Simulation summary

Task: estimate the r²SCAN result for BiCoTh (F-43m, No. 216).
Answer: formation energy -0.4 eV per atom

Task: estimate the r2SCANh result for LaPbO$_{2}$Cl (Cmcm, No. 63).
Answer: calculated least direct gap 4.65 eV, density 6.84 g/cm³ and energy above competing phases 46 meV/atom

Task: estimate the r²SCAN result for YPd2In (Fm-3m).
Answer: bulk modulus 114 GPa

Task: estimate the r2SCAN result for a solid solution of 40 mol% AlSb in GaSb, Be-doped at a level of 10^19.5 cm⁻³, grown under hydrogen (10^−3 bar, 450 °C, anion share 0.5) and thermally annealed at 350 °C (remark: an upper limit).
Answer: log10 of the compensating charge per cm³ 12